Simulation summary

Crystal  Space group  System  Theory  Result
trigonal LaHfSbO6  P312  biaxially strained by -0.5% in the (11-20) plane  r²SCAN  median photon energy hν for optical transitions 9.471 eV; E_strain 0.552 meV per atom; mean in-plane normal stress in the tension-positive convention -1.020 GPa
Cu4Zn2SiGeSe8  Amm2  -  HSE06  median photon energy hν for optical transitions 5.641 eV
tetragonal B2CS  I-42d  -  PBEsol  median photon energy hν for optical transitions 7.141 eV
orthorhombic Zn2CuGaSe4  Fmm2  -  HSE06  median photon energy hν for optical transitions 6.346 eV
Na2Li2SnO4  P-1  -  r²SCAN  median photon energy hν for optical transitions 9.236 eV
Pb8Se3Te2S3  P2/m  -  HSE06  median photon energy hν for optical transitions 2.960 eV
monoclinic LaIn2BiSe4  P2/m  biaxially strained by +2.4% in the (010) plane  LAK  median photon energy hν for optical transitions 3.403 eV; E_strain 7.428 meV per atom; mean in-plane normal stress in the tension-positive convention 1.468 GPa
CsRbK2Cl4  P2/m  -  SCAN+rVV10  median photon energy hν for optical transitions 11.21 eV